Crystal  Symmetry  Method  Remark  Result
barium ruthenium germanide (BaRu2Ge2)  I4/mmm  DFT-r2SCAN  -  unit-cell volume 213.0 Å³; number of formula units Z 2
Mg2SnSiAs4  I-4  r2SCAN+rVV10  -  unit-cell volume 403.0 Å³; number of atoms in the cell 16
lanthanum zinc lead silicide (La2Zn6PbSi3)  P-6m2  DFT-PBEsol  -  unit-cell volume 228.6 Å³; number of atoms in the cell 12
intermetallic Pt3Hg2  P-3m1  DFT-PBEsol  -  unit-cell volume (Z = 1) 83.87 Å³; volume per atom 16.77 Å³
B2AsBi  P-4m2  PET-OMat-S (machine-learned potential)  -  unit-cell volume 69.20 Å³; number of atoms in the cell 4
intermetallic LaBi2  Cmmm  SevenNet-l3i5 (machine-learned potential)  -  unit-cell volume 390.6 Å³; number of atoms in the cell 12
Cs4AgAuPAs  Cm  DFT-PBEsol  -  unit-cell volume 543.8 Å³; number of atoms in the cell 16; volume per atom 33.99 Å³
YMnCuAs2  I-4m2  DFT-PBEsol  not the ground state  unit-cell volume (Z = 2) 169.2 Å³; volume per atom 16.92 Å³
body-centered cubic P  -  rev-vdW-DF2  -  unit-cell volume 28.83 Å³; number of atoms in the cell 2
zirconium titanium tantalum nitride (ZrTiTaN3)  P3m1  DFT-PBEsol  -  unit-cell volume 63.01 Å³; number of formula units Z 1; volume per atom 10.50 Å³
Mg2Ti7C7O2  I4/mmm  r2SCAN+rVV10  -  unit-cell volume 359.6 Å³; number of atoms in the cell 36
intermetallic TaNbZn  P4/nmm  DFT-r2SCAN  -  unit-cell volume 101.8 Å³; number of formula units Z 2
intermetallic Mg3Al  P6_3/mmc  DFT-PBE  -  unit-cell volume 168.0 Å³; number of atoms in the cell 8; volume per atom 21.00 Å³
indium sulfide (InS)  P-6m2  rVV10  -  unit-cell volume 217.9 Å³; number of formula units Z 4
Ba2LaTaO6  Fm-3m  PET-MAD-S 1.6 (machine-learned potential)  -  unit-cell volume 654.2 Å³; number of atoms in the cell 40
MgZnO2  R-3m  vdW-DF2  -  unit-cell volume (hexagonal axes, 12 atoms) 123.8 Å³
intermetallic Na2LiBi  P6_3/mmc  DFT-HSE06  -  unit-cell volume (Z = 2) 217.6 Å³
niobium molybdenum titanium oxide (NbMoTi2O8)  C222  DFT-PBEsol  -  unit-cell volume 288.0 Å³; number of formula units Z 2
intermetallic Ti2Ag  I4/mmm  GAM  -  unit-cell volume 106.5 Å³; number of atoms in the cell 6; volume per atom 17.74 Å³
PbSiC2  P6_3mc  PBE+D3(BJ)  -  unit-cell volume (Z = 2) 113.5 Å³
MnGa2Br4Cl4  C2/m  r2SCAN+U+rVV10  -  unit-cell volume (22 atoms) 632.3 Å³
thallium copper tin sulfide (Tl2Cu2SnS4)  Ibam  vdW-DF2  it relaxed far from the starting structure  unit-cell volume 978.8 Å³; number of atoms in the cell 36; volume per atom 27.19 Å³
BaMgAg2  R-3m  DFT-PBEsol  -  unit-cell volume (hexagonal axes, 12 atoms) 328.5 Å³; volume per atom 27.38 Å³
Cs2SI4  I4/mmm  DFT-r2SCAN  -  unit-cell volume 729.9 Å³; number of formula units Z 2
vanadium oxide (VO)  Cmcm  r2SCAN+U  -  unit-cell volume 160.2 Å³; number of formula units Z 8
Hg3Bi2S2Cl8  C2/m  PBE+D3(BJ)  -  unit-cell volume 803.2 Å³; number of atoms in the cell 30; volume per atom 26.77 Å³
zinc-blende SiGe  F-43m  rSCAN  -  unit-cell volume (8 atoms) 171.2 Å³
Sr3Ag2Zn2Sb4  P-3m1  DFT-r2SCAN  -  unit-cell volume (Z = 1) 310.0 Å³
Pb2HfSnO6  Pmm2  MACE-MPA-0 (machine-learned potential)  -  unit-cell volume 144.7 Å³; number of atoms in the cell 10
intermetallic BaPdGa3  Cmcm  DFT-r2SCAN  -  unit-cell volume 434.2 Å³; number of atoms in the cell 20
SnGeSi2O8  P2/m  MACE-MPA-0+D3(BJ) (machine-learned potential)  -  unit-cell volume 112.5 Å³; number of formula units Z 1
ZnSnSb2  I-42d  SevenNet-0 (machine-learned potential)  -  unit-cell volume 522.2 Å³; number of atoms in the cell 16